First-principles data

Crystal & Symmetry & Theory & Result \\
\hline
CsBaTaS$_4$ & No. 11 & r2SCAN+rVV10 & elastic constant (C44) 7.4 GPa; elastic constant (C55) 10.1 GPa; elastic constant (C66) 4.2 GPa; elastic constant (C15) -11.3 GPa; elastic constant (C25) -1.2 GPa; elastic constant (C35) 0.2 GPa \\
(H$_3$O)(HF)F & No. 14 & r2SCAN+rVV10 & elastic constant (C11) 19.9 GPa; elastic constant (C12) 14.6 GPa; elastic constant (C13) 11.5 GPa; elastic constant (C22) 32.4 GPa; elastic constant (C23) 18.5 GPa; elastic constant (C33) 32.7 GPa \\
YCu$_4$Ga & No. 65 & r2SCAN & elastic constant (C11) 183 GPa; elastic constant (C12) 82.2 GPa; elastic constant (C13) 87.4 GPa; elastic constant (C22) 193 GPa; elastic constant (C23) 80.2 GPa; elastic constant (C33) 213 GPa \\
In$_2$ZrS$_3$ & No. 11 & r2SCAN+rVV10 & elastic constant (C44) 25.4 GPa; elastic constant (C55) 15.6 GPa; elastic constant (C66) 5.8 GPa; elastic constant (C15) 6.5 GPa; elastic constant (C25) -0.6 GPa; elastic constant (C35) 8.1 GPa \\
Ti4Pd2Zn5 & P2/m & r2SCAN & elastic constant (C46) -4.3 GPa \\
Ag2In2TeS3 & C2 & r2SCAN+rVV10 & elastic constant (C46) -1.2 GPa \\
W$_2$O$_2$(PO$_4$)(P$_2$O$_7$) & No. 2 & r2SCAN+U & elastic constant (C11) 229 GPa; elastic constant (C12) 24.0 GPa; elastic constant (C13) 17.5 GPa; elastic constant (C22) 64.0 GPa; elastic constant (C23) 19.3 GPa; elastic constant (C33) 33.4 GPa \\
V$_6$O$_{13}$ & No. 8 & r2SCAN+U & elastic constant (C44) 62.7 GPa; elastic constant (C55) 64.9 GPa; elastic constant (C66) 52.0 GPa; elastic constant (C15) 0.8 GPa; elastic constant (C25) -1.0 GPa; elastic constant (C35) 9.3 GPa \\
Mg$_3$IrZn$_2$ & No. 10 & r2SCAN & elastic constant (C44) 72.0 GPa; elastic constant (C55) 16.9 GPa; elastic constant (C66) 84.1 GPa; elastic constant (C25) 0.2 GPa; elastic constant (C35) 0.1 GPa \\
Cs$_2$Na$_2$ThO$_4$ & No. 12 & r2SCAN & elastic constant (C44) 30.0 GPa; elastic constant (C55) 9.5 GPa; elastic constant (C66) 13.4 GPa; elastic constant (C15) -4.9 GPa; elastic constant (C25) -2.3 GPa; elastic constant (C35) 6.0 GPa \\
Ti$_3$Pd$_2$Cu & No. 65 & r2SCAN & elastic constant (C11) 181 GPa; elastic constant (C12) 128 GPa; elastic constant (C13) 134 GPa; elastic constant (C22) 183 GPa; elastic constant (C23) 133 GPa; elastic constant (C33) 223 GPa \\
Mg$_2$CrTaN$_4$ & No. 10 & r2SCAN & elastic constant (C11) 460 GPa; elastic constant (C12) 88.1 GPa; elastic constant (C13) 93.3 GPa; elastic constant (C22) 491 GPa; elastic constant (C23) 85.8 GPa; elastic constant (C33) 441 GPa \\